Crystal, Space group, Method, Result
Cr3InSe3, "P6_3/m, No. 176", r2SCAN, Vzz(In) 2.50 ×10²¹ V/m²; asymmetry parameter of the electric field gradient at In 0.07; magnitude of e²qQ/h at the In site 46.8 MHz; highest-frequency In NQR line 7.79 MHz; Vzz(Cr) -2.59 ×10²¹ V/m²; asymmetry parameter of the electric field gradient at Cr 0.80
RbNa2TlI4, P2/m, r2SCAN+rVV10, Vzz(Rb) -1.82 ×10²¹ V/m²; asymmetry parameter of the electric field gradient at Rb 0.24; magnitude of e²qQ/h at the Rb site 5.86 MHz; highest-frequency Rb NQR line 2.96 MHz; Vzz(Tl) -3.29 ×10²¹ V/m²; asymmetry parameter of the electric field gradient at Tl 0.09
Na6O6W, "R-3, No. 148", r2SCAN, Vzz(Na) -1.84 ×10²¹ V/m²; asymmetry parameter of the electric field gradient at Na 0.76; magnitude of e²qQ/h at the Na site 4.64 MHz; highest-frequency Na NQR line 2.53 MHz; Vzz(W) -0.75 ×10²¹ V/m²; asymmetry parameter of the electric field gradient at W 0.00
Ni2O4Si, "Pnma, No. 62", r2SCAN+U, Vzz(Si) -1.70 ×10²¹ V/m²; asymmetry parameter of the electric field gradient at Si 0.83